DFT results

Calculations on hafnium selenide (Hf$_{4}$Se) in Pm$\bar{3}$m with GGA-PBEsol yield a cell volume per atom of 23 A^3/atom. Calculations on Ca$_{2}$InSbN in P4/mmm with r²SCAN yield a free-carrier plasma frequency of 3.59 eV, a square root of the mean-square Fermi velocity of 8.42 ×10⁵ m/s, a product of resistivity and mean free path of 33.6 ×10⁻¹⁶ Ω m², a minimum unscreened plasma frequency of 2.70 eV, a maximum plasma energy ħω_p of 4.90 eV and a ρλ product along the best axis of 19.6 ×10⁻¹⁶ Ω m². Calculations on rhodium boride (Rh$_{2}$B) in Pnma with r²SCAN yield an unscreened intraband plasma energy of 3.28 eV, a minimum unscreened plasma energy over polarizations of 2.96 eV, a plasmonic FOM (−Re ε/Im ε) at 633 nm of 0.24, a solar absorptance of an opaque sample of 36 %, a luminous transmittance T$_{lum}$ for a 10 nm thin film of 18 % and an average imaginary part of the interband relative permittivity (800–2500 nm) of 56. Calculations on cobalt nickel zinc nitride (CoNi$_{2}$ZnN) in P4/mmm with GGA-PBEsol yield an electron-phonon resistivity at 300 K of 47 μΩ·cm. With r2SCAN+rVV10, we obtain for C$_{16}$H$_{16}$CoN$_{2}$O$_{4}$ in P$\bar{1}$ a 2p-projected electron count per N site in the occupied bands of 3.4, a nitrogen 2p band centre (filled states only, valence band top at zero) of -5.39 eV, a 1s-projected electron count per H site in the occupied bands of 0.7, a hydrogen 1s band centre (filled states only, valence band top at zero) of -6.33 eV, a 3d-projected electron count per Co site in the occupied bands of 7.2 and a cobalt 3d band centre (filled states only, valence band top at zero) of -1.86 eV. With GW (G0W0 from r2SCAN), we obtain for RhAsS in Pca2$_{1}$ a quasiparticle renormalization factor Z at the VBM of 0.78 and a QP renormalization factor Z$_{CBM}$ of 0.76. With r²SCAN, we obtain for the (10$\bar{1}$0) surface of strontium nickel copper silicide (Sr$_{2}$Ni$_{3}$CuSi$_{2}$) in P3m1 (terminated by half a layer of SrNiCu over 2 Si) a vacuum work function of 3.1 eV. With r2SCAN+U, we obtain for K$_{3}$Cr(OH)$_{6}$ in R$\bar{3}$c an effective mass of electrons of 0.59 m₀. Calculations on Na$_{3}$IBr$_{2}$ in Immm with r2SCAN+rVV10 yield an E_above_hull of 13 meV/atom, a cohesive energy (E$_{coh}$) of 2.98 eV/atom, a density ρ of 3.51 g/cm³ and a formation energy with SOC of -1.671 eV/atom. Calculations on the (110) surface of Al2IrO6 in P42/mnm with r²SCAN yield a vacuum work function of 6.9 eV. With r²SCAN, we obtain for the Mo-Fe-Ni-Ir compound MoFeNiIr in I$\bar{4}$m2 a formation energy per atom of -0.1 eV/atom. With r²SCAN, we obtain for CrNi6Rh2 in C2/m a chromium electric field gradient (V$_{zz}$) of 1.75 ×10²¹ V/m², a η of the EFG at Cr of 0.14, a magnitude of e²qQ/h at the Cr site of 6.35 MHz, a highest nuclear quadrupole resonance frequency of chromium of 3.19 MHz, a rhodium electric field gradient (V$_{zz}$) of -2.34 ×10²¹ V/m² and a η of the EFG at Rh of 0.26. With r²SCAN, we obtain for SrAg2F6 in Cmcm an average Bader volume per Ag atom of 16.0 Å³, an average Bader volume per Sr atom of 17.0 Å³ and an average Bader volume per F atom of 14.6 Å³. Calculations on InP(110)/ZnTe(110) with HSE yield a hole barrier from InP into ZnTe of -0.41 eV. With r²SCAN, we obtain for the La-Au-Al compound LaAuAl$_{3}$ in I4mm a bandwidth of hyperbolic dispersion of 0.00 eV and an average imaginary part of the interband relative permittivity (800–2500 nm) of 35. Calculations on the (100) surface of yttrium copper oxide (Y$_{2}$Cu$_{2}$O$_{5}$) in C2/m (22.9 Å film) with DFT-LDA yield a vacuum work function of 5.4 eV. Calculations on Cd2GeSiP4 in I-4 with strained cells' stresses (r2SCAN) yield a longitudinal modulus used as AMSET input of 133 GPa. Calculations on the La-Co-In compound La$_{3}$Co$_{3}$In in Cmcm with r²SCAN yield an average Bader volume per La atom of 24.5 Å³, an average Bader volume per Co atom of 20.4 Å³ and an average Bader volume per In atom of 27.1 Å³. With r²SCAN, we obtain for the (10$\bar{1}$0) surface of Ag-In compound Ag$_{6}$In in R$\bar{3}$ a surface energy of 0.8 J/m2. With TM, we obtain for Hf$_{2}$Pt$_{2}$Co$_{2}$ZnGa in P$\bar{4}$m2 (+2.25% uniaxial strain along [110]) a magnetic moment of 0.4 μB per atom. With r²SCAN, we obtain for the (010) surface of Nd-Co-In compound Nd$_{2}$Co$_{2}$In in Cmmm a surface energy of 1.0 J/m2. With r²SCAN, we obtain for the Pd-Pt-Zn compound Pd$_{3}$Pt$_{2}$Zn$_{2}$ in C2/m a density of states at the Fermi level with spin-orbit coupling of 0.54 per eV per atom. With HSE06 + spin-orbit coupling, we obtain for electrons in the conduction band of niobium vanadium oxide (NbVO$_{5}$) in Pnma a 300 K Seebeck coefficient when doped to 1e+18 carriers per cubic centimeter of -498 uV/K, a 300 K Seebeck coefficient when doped to 1e+19 carriers per cubic centimeter of -304 uV/K, a 300 K Seebeck coefficient when doped to 1e+20 carriers per cubic centimeter of -133 uV/K and a 300 K Seebeck coefficient when doped to 1e+21 carriers per cubic centimeter of -44 uV/K. With r²SCAN, we obtain for the 189Os Mössbauer spectrum of Ce2Ni3Os in R-3m an Os isomer shift relative to a ¹⁸⁹Ir source of -1.55 mm/s.